Crystal & Space group & Case & Theory & Remark & Formation energy (EF = Eg/2) [eV] \\
\hline
antimonous sulfate & P21/c & missing O atom (VO), crystallographic site 4e at (0.21, 0.06, 0.07), synthesis conditions most favoring the defect & r2SCAN with HSE06 band edges & further charges may be stable & 0.78 \\
Li2C6H4O8S2·2H2O & P-1 & Cl-on-O substitution (ClO), 2i site, fractional coordinates 0.11, 0.86, 0.65, in equilibrium with the competing phases the host would decompose into & r2SCAN+rVV10 with HSE06 band edges & - & 2.40 \\
aragonite-type lead(II) carbonate & - & Cl-on-O substitution (ClO), 4c site at fractional coordinates (0.1, 0.25, 0.59), growth optimized for forming this defect & r2SCAN with HSE06 band edges & - & 1.88 \\
CuInW2O8 & C2/c & O self-interstitial (O_i), in the growth limit that most favours this defect & r2SCAN with HSE06 band edges & further charges may be stable & 2.33 \\